DFT results

With PBEsol+DMFT, we obtain for Cr$_{6}$FePt$_{5}$ intermetallic [Immm, no. 71] an electronic heat capacity coefficient γ of 83.64 mJ/(mol K²).
Calculations on Mn5B3 [I4/mcm] with PBEsol+DMFT yield an electronic heat capacity coefficient γ of 71.192 mJ/(mol K²).
With PBEsol+DMFT, we obtain for the copper sulfide CuS [P6$_{3}$mc, no. 186] an electronic heat capacity coefficient γ of 3.900 mJ/(mol K²).
Calculations on CoSn2 [I4/mcm] (+0.8% biaxial strain in the (100) plane) with PBEsol+DMFT yield an electronic heat capacity coefficient γ of 4.935 mJ/(mol K²).
Calculations on VPd$_{5}$ intermetallic [Cmmm, no. 65] with PBEsol+DMFT yield an electronic heat capacity coefficient γ of 32.238 mJ/(mol K²).
Calculations on LaTiNi$_{2}$ intermetallic [Amm2, no. 38] with PBEsol+DMFT yield an electronic heat capacity coefficient γ of 13.496 mJ/(mol K²).
Calculations on the cadmium vanadium selenide CdV$_{2}$Se$_{4}$ [C2/m, no. 12] with PBEsol+DMFT yield an electronic heat capacity coefficient γ of 24.878 mJ/(mol K²).
Calculations on the titanium vanadium oxide TiVO$_{4}$ [P-42$_{1}$m, no. 113] with PBEsol+DMFT yield an electronic heat capacity coefficient γ of 45.282 mJ/(mol K²).
With PBEsol+DMFT, we obtain for the (110) surface of IrRhIn$_{2}$ intermetallic [Fm-3m, no. 225] (9.1-Å-thick slab) an electronic heat capacity coefficient γ of 5.844 mJ/(mol K²).
With PBEsol+DMFT, we obtain for SrCuTeO6 [P-31c] an electronic heat capacity coefficient γ of 13.374 mJ/(mol K²).
With PBEsol+DMFT, we obtain for PdAuAgSn2 [P3m1] an electronic heat capacity coefficient γ of 3.475 mJ/(mol K²).
With PBEsol+DMFT, we obtain for the titanium nickel phosphide TiNi$_{2}$P$_{2}$ [I4/mmm, no. 139] (same cell size and shape as ScNi$_{2}$P$_{2}$) an electronic heat capacity coefficient γ of 6.380 mJ/(mol K²).